Simulation summary

UCaF6 (Fm-3m, cubic) by r2SCAN+U → heat of formation -4.0 eV per atom
Co3YSi2 (P6/mmm, hexagonal) by r2SCAN → CIE L* 74, a* coordinate in CIELAB color space 3, color parameter b* 6, C* (CIELAB color) 7